Calculated properties

GaN2Y (space group P-4m2, #115), (110)-plane biaxial strain: +1.5%, cell clamped out of plane / PBE / hole eff. mass (directional harmonic avg.): 1.453 m0
Br3CrCs (space group C2/c, #15) / a study of an altermagnet's splitting in HSE06 (with r²SCAN+rVV10's k-mesh correction) / average altermagnetic splitting ⟨ΔE⟩ from HSE06: 0.074 eV
Cs2GeH6 (space group Fm-3m) / SCAN / computed smallest direct gap: 2.312 eV
Ni2SbTe2 (space group P63/mmc), sheet, 3 layers / LDA / cleavage energy Ecl: 0.43 J m⁻²